Computed values

According to r2SCAN+U, MoGdBa₂O₆ (C2/m) has a mean electron effective mass of 0.82 electron masses.
At the r²SCAN level, VKSe₂ (R-3m) shows a mean electron effective mass of 3.00 electron masses.
According to r2SCAN+rVV10, C14H14Mn2N2O16P2 (P-1) has a mean electron effective mass of 2.30 electron masses.
At the r²SCAN level, OsCdAc₂O₈ (P-1) shows a mean electron effective mass of 1.50 electron masses.
According to GGA-PBEsol, Cd2Pb3SnS6 (P3m1) (remark: doubtful) has a mean electron effective mass of 0.25 electron masses.
According to r2SCAN+rVV10, CdSHI (Pmn2₁) has a mean electron effective mass of 0.29 electron masses.
At the LDA level, AgF₂H (R-3m) ((0001) in-plane biaxial strain of +1%) shows a mean electron effective mass of 0.54 electron masses.
According to GGA-PBEsol, VHfO₄ (C2/m) ((001) in-plane biaxial strain of +0.8%) (remark: doubtful: the gap is so narrow that the bands may be inverted) has a mean electron effective mass of 2.46 electron masses.
At the HSE level, LaSi₂TaO₈ (I-4m2) (remark: doubtful) shows a mean electron effective mass of 2.23 electron masses.
According to r2SCAN+rVV10, iodine heptafluoride (IF₇) (Aea2) has a mean electron effective mass of 1.20 electron masses.
According to r2SCAN+rVV10, HoIBr₂ (C2/m) has a mean electron effective mass of 0.83 electron masses.
At the r2SCAN+rVV10 level, Cs4MnS4 (P42/nmc) shows a mean electron effective mass of 5.80 electron masses.